compound & space group & theory & vibrational free energy at 50 K [meV/atom] & vibrational free energy at 100 K [meV/atom] & vibrational free energy at 200 K [meV/atom] & vibrational free energy at 298 K [meV/atom] & vibrational free energy at 600 K [meV/atom] & vibrational free energy at 1000 K [meV/atom] \\
\hline
CaMg2P2O8 & P-3 & DFT-r2SCAN & 89 & 88 & 80 & 66 & -9 & -160 \\
Mg3Ti2O7 & Cmc21 & DFT-r2SCAN & 72 & 71 & 64 & 51 & -24 & -179 \\
YSiF7 & P2_1 & DFT-r2SCAN & 66 & 65 & 56 & 39 & -48 & -218 \\
Ga2MgSiAs4 & I-42m & DFT-r2SCAN & 38 & 34 & 18 & -9 & -132 & -355 \\
Na3La9O27B8 & P-62m & DFT-r2SCAN & 82 & 81 & 71 & 54 & -31 & -197 \\
InNa5S4 & P2_1/m & DFT-r2SCAN & 31 & 28 & 9 & -21 & -155 & -392 \\
Na2GeO3 & Cmc2_1 & DFT-r2SCAN & 63 & 61 & 51 & 33 & -60 & -238 \\
Ni5Ge3 & C2/c & DFT-r2SCAN & 33 & 30 & 12 & -16 & -145 & -374 \\
Mg4FeO5 & P-1 & r²SCAN+U & 70 & 69 & 64 & 52 & -20 & -172 \\
C4H8Li2O8 & P-1 & r²SCAN+rVV10 & 187 & 186 & 181 & 172 & 122 & 15 \\
Ga4HgAs4Se & R3m & r²SCAN+rVV10 & 30 & 25 & 3 & -30 & -172 & -420 \\
Fe2Ba2LiN3 & C2/c & DFT-r2SCAN & 53 & 50 & 36 & 14 & -93 & -292 \\
SnBr2 & Pnma & r²SCAN+rVV10 & 14 & 5 & -29 & -74 & -259 & -564 \\
Y3GdO6 & C2 & DFT-r2SCAN & 58 & 56 & 47 & 30 & -61 & -239 \\
BaBr2F8 & I-4 & DFT-r2SCAN & 40 & 36 & 16 & -13 & -143 & -373 \\
AlGaSb2 & P-4m2 & r²SCAN+rVV10 & 31 & 27 & 6 & -25 & -164 & -407 \\